formula & space group & case & functional & remark & result \\
\hline
monoclinic Zn₂Sn₂As₃N & No. 5 & - & r2SCAN & - & interband part of Im ε(ω) at a photon energy of 3 eV 8.4; interband part of Im ε(ω) at a photon energy of 5 eV 13 \\
CaZnSiGeN4 & I-4 & +1% biaxial strain in the (001) plane & HSE06 & - & lattice strain perpendicular to the (001) planes -1.826 % \\
rhombohedral PtSe₂ & No. 166 & positive charge carriers (holes) & HSE06 + spin-orbit coupling & - & thermoelectric power (TEP) at 900 K with doping of 1e+18 per cubic centimetre -136 uV/K; thermoelectric power (TEP) at 900 K with doping of 1e+19 per cubic centimetre 363 uV/K; thermoelectric power (TEP) at 900 K with doping of 1e+20 per cubic centimetre 278 uV/K; thermoelectric power (TEP) at 900 K with doping of 1e+21 per cubic centimetre 106 uV/K \\
tetragonal CaCu₂GeSi & No. 107 & - & r2SCAN & - & average imaginary part of the interband relative permittivity (800–2500 nm) 16 \\
trigonal V₂Fe & No. 164 & same cell size and shape as V₂Ru & PBEsol & - & frequency of the lowest Γ-point optical mode (negative values denote imaginary frequencies) 185.4 cm^-1 \\
VPd14Ag & P4/mmm & - & r2SCAN & - & local magnetic moment on V -1.63 μB \\
Ba2Ga3Te6O16F5 & P4/mbm & - & r2SCAN & - & nearest-neighbour bond length d(Ga–F) 1.88 Å; nearest-neighbour bond length d(Te–O) 1.88 Å; nearest-neighbour bond length d(Ga–O) 1.91 Å; nearest-neighbour bond length d(Te–F) 2.51 Å; nearest-neighbour bond length d(Ba–F) 2.63 Å \\
tetragonal Ru₄AlSi₃ & No. 139 & - & r2SCAN & - & formation energy -0.73 eV atom⁻¹ \\
tetragonal Ba₄CaGe₂Bi & No. 140 & - & r2SCAN & the magnetic order is undecided & largest local moment 0.05 μB; net magnetization 0.04 T; absolute spin polarisation at the Fermi level 55 % \\
CdP2 & Pna21 & at 600 K & r2SCAN & - & lattice thermal conductivity (κ_l) along [100] 4.0 W m-1 K-1; κ_L,b 3.9 W m-1 K-1; c-axis phonon thermal conductivity k_ph 4.6 W m-1 K-1 \\
monoclinic AgBSe₂ & No. 4 & - & r²SCAN + spin-orbit coupling & - & spin splitting ΔE_VB 36 meV; valence-band spin-splitting constant 0.26 eV Å; conduction-electron spin splitting 14 meV \\
Ba2YMn3O8 & P4/mmm & - & r²SCAN+U & metallic, and in good metals electrons carry most of the heat & bulk/shear modulus ratio 1.74; longitudinal sound velocity 6.43 km/s; shear wave velocity 3.66 km/s; Debye velocity 4.07 km/s; Debye temperature T_D 519 K; theoretical minimum κ_L 1.4 W m-1 K-1 \\
monoclinic PtCuAl & No. 12 & - & r2SCAN & - & shear elastic modulus 51.8 GPa; Young's modulus E 142 GPa; transverse contraction ratio 0.37; ρ_calc 11.7 g/cm³; bulk modulus 181 GPa; Ranganathan–Ostoja-Starzewski anisotropy index 3.2 \\
Ni3PdSi4 & P21/m & (016) surface, no spin & r2SCAN & - & E_vac − E_F 4.69 eV \\
NaCaPt6Cu2B2 & P6/mmm & - & r2SCAN & - & volume 15.5 Å³/atom \\
Li2BaCrO4 & I-42m & spins up-down-up-down & PBEsol & - & average nearest-neighbor distance ⟨d_NN⟩ 1.955 Å \\